sodium holmium scandium selenide (Na$_{3}$Ho$_{2}$ScSe$_{6}$) (C2/m, #12) was studied in r²SCAN+rVV10 (remark: 4f levels left out), where its theoretical band gap equals 1.94 eV.
Within r²SCAN+rVV10, Fd-3m C(100) on Pcca BiGaO3(001), fit 3 is found to have a shortest distance across of 1.23 Å.
EuTl2 (P63/mmc) was studied in r2SCAN, where its mean Bader basin volume (Eu) equals 23.5 Å³ and its mean Bader basin volume (Tl) equals 33.4 Å³.
Within r2SCAN, potassium scandium plutonium oxide (K$_{2}$ScPuO$_{4}$) (P2/m, #10) is found to have an electron density of states mass of 2.9 m_e, an effective density of conduction states at 300 K of 1.2e+20 per cm³, a distance to the next conduction band of its spin of 0.06 eV, a hole mass of 19 m_e, a hole density of states mass of 12 m_e and an effective density of valence states at 300 K of 1e+21 per cm³.